DFT results

At the r2SCAN+rVV10 level, Nb3 S6 Sb1 in Amm2 shows a total spin moment per formula unit of 0.00 μB. According to PBEsol+SOC, neptunium phosphide in Fm-3m has a total spin moment of 2.95 μB per formula unit. At the r²SCAN level, La4CrHfRu2O12 in P21/c (remark: the magnetic order is undecided) shows a net magnetic moment of 0.00 μB/formula unit. According to r2SCAN+rVV10, BiIr2O7 in Pmm2 (remark: the magnetic order is undecided) has a total spin moment of 1.0 μB/formula unit.